Calculated properties

tetragonal ZnPt2Mg2 (I4/mmm)
functional: r²SCAN
unit cell volume: 158.5 Å³
number of atoms in the cell: 10

monoclinic trititanic acid (Ti3O5(OH)2) (C2/m)
functional: MS2
unit cell volume (48 atoms): 561.1 Å³
volume per atom: 11.69 Å³

hexagonal MoZrSi (P-62m)
functional: r2SCAN+rVV10
unit cell volume: 150.3 Å³
number of atoms in the cell: 9
volume per atom: 16.70 Å³

tetragonal In2SbP (P-4m2)
functional: SCAN
unit cell volume (4 atoms): 119.7 Å³